Q: What does r²SCAN give for K3NaTh2O6 (potassium sodium thorium oxide) in C2/c, monoclinic?
A: The rms vibrational amplitude of Th in the a direction at 298 K is 0.071 Å, the rms displacement of Th along the b axis at 298 K is 0.072 Å, the square root of the c-axis mean-square displacement (MSD) of Th at 298 K is 0.085 Å, the rms vibrational amplitude of O in the a direction at 298 K is 0.102 Å, the rms displacement of O along the b axis at 298 K is 0.102 Å and the square root of the c-axis mean-square displacement (MSD) of O at 298 K is 0.100 Å.

Q: What does r2SCAN+U give for ferric phosphite in P6_3/m, hexagonal?
A: The square root of the c-axis mean-square displacement (MSD) of O at 298 K is 0.108 Å and the O RMS displacement ⊥ c at 298 K is 0.132 Å.